Calculations on LaYPt2Ge4 (space group Immm) with r2SCAN yield an average interband ε₂ between 800 and 2500 nm of 22.

Calculations on AgCu$_3$Al$_2$ (space group Cmmm) with SevenNet-0 (machine-learned potential) yield a bulk modulus B of 127 GPa.

Calculations on TaNb7As2P6 (space group Cm) with r2SCAN yield a density of states within about 0.4 eV of the Fermi energy of 0.225 states/eV per atom.

With LDA, we obtain for La2AsSe (space group P4/mmm) a wavenumber of the lowest-lying optical phonon at the Brillouin zone centre (negative if imaginary) of 77.15 cm⁻¹.

With r2SCAN+rVV10 with HSE06 band edges, we obtain for the cubic CdTe(111)B/orthorhombic Sr$_2$Ge(010) heterointerface a valence-band offset (CdTe minus Sr$_2$Ge) of -0.36 eV and a conduction-band offset (CdTe minus Sr$_2$Ge) of 0.15 eV.

Calculations on La5Co2Zn (space group I4/mcm) with r2SCAN yield an electronic density of states at the Fermi level N(E$_F$) of 0.83 per eV per atom.

Calculations on Te on Sb's site in RhSbS3 (space group Pnma) with r2SCAN with HSE06 band edges (remark: further charges may be stable) yield a transition level ε(−1/+1) measured from the VBM of 0.68 eV and a transition level ε(−1/+1) measured down from the CBM of 0.57 eV.

Calculations on HfRu$_2$Sn (space group Fm$\bar{3}$m) (on the lattice of TiRu2Sn) with r2SCAN yield a density of states within about 0.2 eV of the Fermi energy of 0.082 states/eV per atom.

Calculations on Si$_\text{Hf}$ in amorphous Hf$_{33.33}$O$_{66.67}$ (at.%) (mean over sites) with HSE06 (remark: this method failed its lab check; a learned potential made the glass; the carrier often lies away from the defect) yield a transition level ε(−1/0) measured from the VBM of 4.93 eV, a transition level ε(−1/0) measured down from the CBM of 0.69 eV, a transition level ε(−2/−1) measured from the VBM of 4.49 eV and a transition level ε(−2/−1) measured down from the CBM of 1.12 eV.

Calculations on ferrous pseudobrookite (FeTi$_2$O$_5$) with r2SCAN+U yield a slope of ω(P) for the highest-energy phonon of 4.7 cm-1/GPa, a mode Grüneisen parameter γ(ω$_{max}$) of 1.13, a lowest Grüneisen parameter among modes from 50 cm-1 upward of -0.8 and an elastic bulk modulus of 184 GPa.

Calculations on amorphous B$_{0.9}$Al$_{0.1}$O$_{1.5}$ on top of GaN with r2SCAN (remark: a learned potential made the glass) yield a mass density of the insulator of 1.621 g/cm³ and an electronic contribution to the insulator's dielectric constant of 1.967.

Calculations on C$_6$H$_{15}$Cl$_2$N (space group P$\bar{1}$) with HSE06 yield a calculated electronic band gap of 6.08 eV.